Simulation summary

orthorhombic ZnCdSSe in No. 25 | Stillinger-Weber (force field) | cell volume (4 atoms) 95.00 Å³
orthorhombic AlNdB<sub>4</sub> in No. 65 | r2SCAN meta-GGA | cell volume (Z = 4) 261.4 Å³
orthorhombic yttrium chromite in No. 62 | r2SCAN meta-GGA (remark: not the ground state) | cell volume 219.8 Å³ | number of atoms in the cell 20
Sc2HfGa6 in P6/mmm | r2SCAN meta-GGA | cell volume 155.2 Å³ | number of formula units Z 1 | volume per atom 17.24 Å³
orthorhombic Nb<sub>3</sub>CsO<sub>8</sub> in No. 63 | HSE06 hybrid DFT | cell volume (48 atoms) 787.7 Å³
tetragonal SnZn<sub>2</sub>S<sub>4</sub> in No. 111 | DFT (PBEsol) | cell volume 151.1 Å³ | number of formula units Z 1
tetragonal CdCu<sub>2</sub>SiSe<sub>4</sub> in No. 121 | r2SCAN+rVV10 | cell volume 353.1 Å³ | number of formula units Z 2
face-centered cubic zirconium | DFT (PBEsol) | cell volume (4 atoms) 90.68 Å³